Calculated properties

compound, space group, method, result
La3GaAl3, C2/m, r²SCAN, energy above the convex hull 60 meV per atom; E_coh 4.13 eV atom⁻¹; density of states at the Fermi energy 0.51 per eV per atom; unenhanced Sommerfeld coefficient γ 8.40 mJ/(mol K²); mass density 5.02 g cm⁻³
Mg4Ir7As6, Im-3m, r²SCAN, energy above the convex hull 6 meV per atom; E_coh 4.85 eV atom⁻¹; density of states at the Fermi energy 0.35 per eV per atom; unenhanced Sommerfeld coefficient γ 13.9 mJ/(mol K²); mass density 11.75 g cm⁻³; E_form (SOC) -0.481 eV atom⁻¹
Mn2Ni4Zn3, P-3m1, r²SCAN, energy above the convex hull 31 meV per atom; E_coh 3.51 eV atom⁻¹; density of states at the Fermi energy 0.37 per eV per atom; unenhanced Sommerfeld coefficient γ 7.83 mJ/(mol K²); mass density 8.29 g cm⁻³
Mg3Rh, P63/mmc, r²SCAN, energy above the convex hull 23 meV per atom; E_coh 2.96 eV atom⁻¹; density of states at the Fermi energy 0.37 per eV per atom; unenhanced Sommerfeld coefficient γ 3.48 mJ/(mol K²); mass density 3.92 g cm⁻³